First-principles data

## KAg3Cl4 (Pm-3m)
DFT (PBE) results
remark: doubtful: the cell and its end members may not have kept one structure
energy of mixing from AgCl and KCl in the Fm-3m structure: 50.66 meV/atom